{"compound": "NiAsO₄", "space_group": "I4₁md", "system": "at 600 K", "method": "r²SCAN+U", "frequency at 50% cumulative lattice thermal conductivity [cm-1]": 113, "frequency at 90% cumulative lattice thermal conductivity [cm-1]": 364}
{"compound": "PtCr₂O₆", "space_group": "Pnnm", "system": "at 300 K", "method": "r²SCAN+U", "frequency at 50% cumulative lattice thermal conductivity [cm-1]": 75, "frequency at 90% cumulative lattice thermal conductivity [cm-1]": 169}